r²SCAN+U predicts that Gd2Mo2O7 (space group I41/a) has a mean linear thermal expansion (1000 K) of 10.7 ppm/K and a mean linear thermal expansion (1300 K) of 10.8 ppm/K.

r2SCAN gives Ti1 W7 (space group Im-3m) a mean linear thermal expansion (1000 K) of 5.1 ppm/K and a mean linear thermal expansion (1300 K) of 5.2 ppm/K.

r2SCAN predicts that ordered Hf₀.₂₅Ti₀.₇₅C (space group Pm-3m) has a mean linear thermal expansion (1000 K) of 8.4 ppm/K and a mean linear thermal expansion (1300 K) of 8.5 ppm/K.

In experiments on Ti2AlC (P63/mmc), the linear thermal expansion coefficient is 9.62 10⁻⁶/K (ceramic). r2SCAN predicts that H-phase Ti₂AlC has a mean linear thermal expansion (100 K) of 2.6 ppm/K, a mean linear thermal expansion (200 K) of 5.5 ppm/K, a mean linear thermal expansion (300 K) of 6.8 ppm/K, a mean linear thermal expansion (400 K) of 7.4 ppm/K, a mean linear thermal expansion (500 K) of 7.8 ppm/K and a mean linear thermal expansion (700 K) of 8.1 ppm/K.

r2SCAN predicts that Gd3 O6 Sc1 (space group R-3) has a mean linear thermal expansion (100 K) of 2.4 ppm/K, a mean linear thermal expansion (200 K) of 5.4 ppm/K, a mean linear thermal expansion (300 K) of 6.8 ppm/K, a mean linear thermal expansion (400 K) of 7.4 ppm/K, a mean linear thermal expansion (500 K) of 7.8 ppm/K and a mean linear thermal expansion (700 K) of 8.1 ppm/K.

r²SCAN+U gives Ni1 O6 Pt1 Sr3 (space group R-3c) a mean linear thermal expansion (100 K) of 7.0 ppm/K, a mean linear thermal expansion (200 K) of 11.0 ppm/K, a mean linear thermal expansion (300 K) of 12.5 ppm/K, a mean linear thermal expansion (400 K) of 13.2 ppm/K, a mean linear thermal expansion (500 K) of 13.5 ppm/K and a mean linear thermal expansion (700 K) of 13.9 ppm/K.

r2SCAN predicts that N2 O1 Si2 (space group Cmc2₁) has a mean linear thermal expansion (1000 K) of 3.3 ppm/K and a mean linear thermal expansion (1300 K) of 3.5 ppm/K.